- BiScS2 in C2/c: r2SCAN+rVV10 ħω_p (intraband, unscreened) 4.20 eV, lowest of the three principal unscreened plasma energies 0.77 eV, lowest plasmon energy ħω_pl 7.41 eV, solar absorptance αs (opaque) 55 %, visible transmittance T_vis at a film thickness of 10 nm 37 %, bandwidth of hyperbolic dispersion 1.17 eV
- ZrSi2N4 in I-4: r2SCAN K0 137 GPa